{"compound": "Ni3CoZr2Ge3", "space_group": "Amm2", "method": "r2SCAN+SOC", "cell volume [Å³]": 254.8, "number of atoms in the cell": 18, "volume per atom [Å³]": 14.16}
{"compound": "Al2AgNaS2Te2", "space_group": "C2", "method": "DFT-PBEsol", "cell volume (16 atoms) [Å³]": 408.2}
{"compound": "Zn7CdRh8Sb8", "space_group": "Immm", "method": "r2SCAN+rVV10", "unit cell volume (48 atoms) [Å³]": 891.4}
{"compound": "PtZn4SeTe4", "space_group": "P4mm", "method": "PW91", "unit-cell volume [Å³]": 244.7, "number of atoms in the cell": 10}
{"compound": "SrO2", "space_group": "I4/mmm", "method": "revPBE", "cell volume V [Å³]": 90.07, "number of atoms in the cell": 6}
{"compound": "Pt3Mo", "space_group": "P4/mmm", "method": "DFT-PBEsol", "unit cell volume [Å³]": 59.79, "number of atoms in the cell": 4, "volume per atom [Å³]": 14.95}
{"compound": "In2B2N2SbAs", "space_group": "Cm", "method": "PET-OMat-S (machine-learned potential)", "cell volume V (16 atoms) [Å³]": 264.4}
{"compound": "Zn2PdNb", "space_group": "P4/mmm", "method": "DFT (r2SCAN)", "cell volume V (4 atoms) [Å³]": 59.62}
{"compound": "GeSi6C7", "space_group": "R3m", "method": "rev-vdW-DF2", "volume of the unit cell (hexagonal axes) [Å³]": 468.8, "number of atoms in the cell": 42, "volume per atom [Å³]": 11.16}
{"compound": "InGaTe3", "space_group": "P21/c", "method": "hybrid DFT (HSE06)", "cell volume V [Å³]": 699.5, "number of formula units Z": 4}
{"compound": "CsRb3Au7Sn2", "space_group": "R3m", "method": "PET-OMat-S (machine-learned potential)", "unit cell volume (hexagonal axes) [Å³]": 1253, "number of atoms in the cell": 39}
{"compound": "RuLaBa2O6", "space_group": "P-1", "method": "vdW-DF-cx", "unit cell volume [Å³]": 155.8, "number of formula units Z": 1}
{"compound": "GaIr2", "space_group": "Pm", "method": "DFT (r2SCAN)", "unit cell volume (Z = 6) [Å³]": 253.3}
{"compound": "Ti3ScN4", "space_group": "Pm-3m", "method": "DFT (r2SCAN)", "conventional cell volume [Å³]": 79.12, "number of formula units Z": 1}
{"compound": "SrS3", "space_group": "P-421m", "method": "DFT (r2SCAN)", "cell volume [Å³]": 180.6, "number of formula units Z": 2}
{"compound": "Ga2Zn5Ag4", "space_group": "P2/m", "method": "DFT (r2SCAN)", "conventional cell volume (Z = 1) [Å³]": 174.1, "volume per atom [Å³]": 15.83}